First-principles data

Crystal	Symmetry	Method	Result
RbZnSn3	Cmcm	r²SCAN+rVV10	cell volume V 571.2 Å³; number of formula units Z 4
Li2CaHfO4	I-4m2	DFT (PBEsol)	unit-cell volume 185.4 Å³; number of formula units Z 2; volume per atom 11.59 Å³
CuCrTe2	P-4m2	rev-vdW-DF2	volume of the conventional unit cell 97.68 Å³; number of formula units Z 1
NbReSe4	Pmma	HSE06+D3	conventional cell volume 231.0 Å³; number of formula units Z 2; volume per atom 19.25 Å³
LiNiSnO4	Imma	r²SCAN+U	unit cell volume 307.7 Å³; number of formula units Z 4
FrInTe2	P6_3/mmc	DFT (PBEsol)	conventional cell volume (Z = 2) 298.0 Å³
Pt7Sb	Fm-3m	DFT (PBEsol)	conventional cell volume (32 atoms) 501.1 Å³
NaMgIrH6	F-43m	MACE-MPA-0 (machine-learned potential)	unit cell volume 325.8 Å³; number of atoms in the cell 36
PdPtAg10	C2/m	HSE06 hybrid DFT	conventional cell volume (Z = 2) 411.6 Å³
SbAs5S3Se6	Cm	r²SCAN+D3(BJ)	unit-cell volume (30 atoms) 691.9 Å³
Pd4Cu2Ga	P1	r2SCAN meta-GGA	unit cell volume (14 atoms) 194.3 Å³
RhRu7	Fm-3m	GFN1-xTB (tight binding)	unit-cell volume (32 atoms) 450.2 Å³
MnCuGa	P-6m2	DFT (PBEsol)	conventional cell volume 38.24 Å³; number of atoms in the cell 3
ordered Sn0.5Si0.5O2	Pmn2_1	SevenNet-0 (machine-learned potential)	volume of the conventional unit cell (12 atoms) 122.7 Å³
C15 YbAl2	-	DFT-LDA	unit cell volume (24 atoms) 455.8 Å³; volume per atom 18.99 Å³
Cs2AgPbBr5Cl	I4mm	HSE03	conventional cell volume 709.5 Å³; number of atoms in the cell 20; volume per atom 35.48 Å³
Mg2CuAlTe4	I-42m	vdW-DF	cell volume 521.1 Å³; number of formula units Z 2; volume per atom 32.57 Å³
KOH	P2_1/c	rVV10	cell volume V (12 atoms) 163.9 Å³
Cs2YReN4	Pmn21	r2SCAN meta-GGA	cell volume V (16 atoms) 364.2 Å³; volume per atom 22.76 Å³
LaPt2P	Cmmm	MACE-MPA-0 (machine-learned potential)	volume of the unit cell 313.8 Å³; number of formula units Z 4; volume per atom 19.61 Å³
BaCaNb2O6	P4/mmm	SevenNet-l3i5 (machine-learned potential)	cell volume 138.2 Å³; number of formula units Z 1
BaAl2S4	Cccm	PET-MAD-S 1.6 (machine-learned potential)	conventional cell volume (28 atoms) 724.2 Å³; volume per atom 25.87 Å³
Cs2Cd3Te4	Ibam	HSEsol	unit cell volume (Z = 4) 1354 Å³
L12 Ni3Fe	-	r2SCAN meta-GGA	unit cell volume 43.36 Å³; number of formula units Z 1; volume per atom 10.84 Å³